{"formula": "CsCl-type CsBr", "sg": "Pm-3m", "xc": "r2SCAN with spin–orbit coupling", "valence-band split-off energy [eV]": 0.55, "spin-splitting energy ΔE (VB) [meV]": 0.00, "coefficient α of the SOC-induced valence-band spin splitting [eV Å]": 0.00, "CB spin splitting [meV]": 0.00, "spin-splitting parameter α of the conduction band [eV Å]": 0.00}
{"formula": "cubic LaPtSb", "sg": "F-43m", "xc": "r2SCAN with spin–orbit coupling", "valence-band split-off energy [eV]": 0.62, "spin-splitting energy ΔE (VB) [meV]": 8, "CB spin splitting [meV]": 0.00}
{"formula": "AgCd2GaSe4", "sg": "I-42m", "xc": "r2SCAN with spin–orbit coupling", "valence-band split-off energy [eV]": 0.27, "spin-splitting energy ΔE (VB) [meV]": 23, "coefficient α of the SOC-induced valence-band spin splitting [eV Å]": 0.34, "CB spin splitting [meV]": 0.00, "spin-splitting parameter α of the conduction band [eV Å]": 0.05}
{"formula": "rhombohedral La3O6Rh", "sg": "R-3", "xc": "r2SCAN with spin–orbit coupling", "valence-band split-off energy [eV]": 0.19, "spin-splitting energy ΔE (VB) [meV]": 0.00, "coefficient α of the SOC-induced valence-band spin splitting [eV Å]": 0.00, "CB spin splitting [meV]": 0.00, "spin-splitting parameter α of the conduction band [eV Å]": 0.00}
{"formula": "tetragonal AlHgInTe4", "sg": "I-4", "xc": "r2SCAN with spin–orbit coupling", "valence-band split-off energy [eV]": 0.79, "spin-splitting energy ΔE (VB) [meV]": 0.00, "coefficient α of the SOC-induced valence-band spin splitting [eV Å]": 0.14, "CB spin splitting [meV]": 0.00, "spin-splitting parameter α of the conduction band [eV Å]": 0.26}
{"formula": "monoclinic F6IrRb3", "sg": "C2/m", "xc": "r2SCAN with spin–orbit coupling", "valence-band split-off energy [eV]": 0.75, "spin-splitting energy ΔE (VB) [meV]": 0.00, "coefficient α of the SOC-induced valence-band spin splitting [eV Å]": 0.00, "CB spin splitting [meV]": 0.00, "spin-splitting parameter α of the conduction band [eV Å]": 0.00}
{"formula": "tetragonal ordered Hg0.5Zn0.5Te", "sg": "P-4m2", "xc": "r2SCAN with spin–orbit coupling", "valence-band split-off energy [eV]": 0.82, "spin-splitting energy ΔE (VB) [meV]": 0.00, "coefficient α of the SOC-induced valence-band spin splitting [eV Å]": 0.05, "CB spin splitting [meV]": 0.00, "spin-splitting parameter α of the conduction band [eV Å]": 0.15}
{"formula": "cubic ordered InAs0.75P0.25", "sg": "P-43m", "xc": "r2SCAN with spin–orbit coupling", "valence-band split-off energy [eV]": 0.28, "spin-splitting energy ΔE (VB) [meV]": 0.00, "CB spin splitting [meV]": 0.00}